HSE06 gives triclinic Ta₂Te₃S (P1̄, no. 2) a theoretical band gap with spin-orbit coupling of 0.00 eV.
HSE06 gives monoclinic Hf₄CTe₅ (C2/m, no. 12) a theoretical band gap with spin-orbit coupling of 0.00 eV.
r²SCAN gives hexagonal Zr₂Ti₃Ir (P6₃/mmc, no. 194) a theoretical band gap with spin-orbit coupling of 0.00 eV.
HSE06 predicts that BaNdEuNbO6 (P-1) (remark: 4f levels left out) has a theoretical band gap with spin-orbit coupling of 1.49 eV.
r²SCAN predicts that monoclinic Na₂U₂VS₆ (C2/m, no. 12) has a theoretical band gap with spin-orbit coupling of 0.00 eV.
HSE06 predicts that a chemically disordered alloy of HgTe₁₋ₓSₓ (x = 0.114) (F4̄3m, no. 216) has a theoretical band gap with spin-orbit coupling of 0.00 eV and a theoretical gap bowing of 0.53 eV.
r²SCAN gives MnIr6In5 (Cmmm) a theoretical band gap with spin-orbit coupling of 0.00 eV.